Calculated properties

r2SCAN run on CePd2Si2 (I4/mmm, No. 139) finished: 11 component of the elastic stiffness tensor in Voigt notation = 197 GPa, 12 component of the elastic stiffness tensor in Voigt notation = 63.5 GPa, 13 component of the elastic stiffness tensor in Voigt notation = 104 GPa, 33 component of the elastic stiffness tensor in Voigt notation = 215 GPa, 44 component of the elastic stiffness tensor in Voigt notation = 73.1 GPa, 66 component of the elastic stiffness tensor in Voigt notation = 48.9 GPa
r2SCAN run on RuAsTe (P21/c, No. 14) finished: density = 8.43 g/cm^3, ΔE vs. competing phases = -50 meV/atom, cohesive energy (E_coh) = 4.29 eV per atom [experimental value: density = 8.58 g/cm³ (arsenopyrite type, 298 K, X-ray density)]
r2SCANh run on Ag7HgZrTa7O24 (R3, No. 146) finished: ΔE_f = -2.3 eV per atom
r2SCAN with HSE06 band edges run on Cs3ZnH5 (I4/mcm, No. 140), hydrogen self-interstitial finished: E(+1/-1) - E_VBM = 2.35 eV, E_CBM - E(+1/-1) = 1.36 eV
r2SCAN with HSE06 band edges run on Zn2TaN3 (Cmc21), Zn on N's site, site 4a at 0 0.35 0.86, in equilibrium with the phases into which the crystal would decompose (remark: further charges may be stable) finished: formation energy (charge +2, Fermi level at VBM) = 1.54 eV, formation energy (charge +1, Fermi level at VBM) = 3.33 eV, formation energy (charge 0, Fermi level at VBM) = 5.69 eV, formation energy (charge -1, Fermi level at VBM) = 8.25 eV, formation energy (charge -2, Fermi level at VBM) = 11.53 eV
r2SCAN+U+rVV10 run on CsRbCo2Br8 (P-1) finished: occupation n_4p per Br atom = 5.5, centre of gravity of the occupied Br 4p states with respect to the top of the valence band = -1.34 eV
r2SCAN with HSE06 band edges run on Cu2Ga2Se3S (C2), Cu on Ga's site (remark: further charges may be stable) finished: E(0/-2) - E_VBM = 0.66 eV, E_CBM - E(0/-2) = 0.88 eV
r2SCAN run on YZnF5 (C2/c, No. 15) finished: vibrational free energy at 50 K = 46 meV/atom, vibrational free energy at 100 K = 43 meV/atom, vibrational free energy at 200 K = 29 meV/atom, vibrational free energy at 298 K = 6 meV/atom, vibrational free energy at 600 K = -105 meV/atom, vibrational free energy at 1000 K = -310 meV/atom
r2SCAN run on Rb2Ti6O13 (rubidium hexatitanate) (C2/m, No. 12) finished: vibrational free energy at 50 K = 68 meV/atom, vibrational free energy at 100 K = 66 meV/atom, vibrational free energy at 200 K = 58 meV/atom, vibrational free energy at 298 K = 42 meV/atom, vibrational free energy at 600 K = -43 meV/atom, vibrational free energy at 1000 K = -210 meV/atom
r2SCAN run on Ti3SnO8 (P2, No. 3) finished: cell volume per atom = 11 Å³ per atom
r2SCAN run on Ca2Sc4P3O2 (I4/mmm, No. 139) finished: Fermi-level DOS projected onto Ca 3d orbitals (per eV per Ca atom) = 0.22, Fermi-level DOS projected onto Sc 3d orbitals (per eV per Sc atom) = 0.82, Fermi-level DOS projected onto P 3p orbitals (per eV per P atom) = 0.049, Fermi-level DOS projected onto O 2p orbitals (per eV per O atom) = 0.049
PET-MAD-S 1.6 (machine-learned potential) run on Ag3AuTeSe (R3, No. 146), -0.8% (0001) biaxial strain finished: lowest optical-branch frequency at the BZ center (negative for an imaginary mode) = 45.62 cm^-1